DFT results

Compound & Symmetry & Method & Sommerfeld coefficient [mJ/(mol K²)] \\
\hline
NiAs-type CoS & - & PBEsol+DMFT & 3.888 \\
ZrCo2As2 & P4/nmm & PBEsol+DMFT & 19.255 \\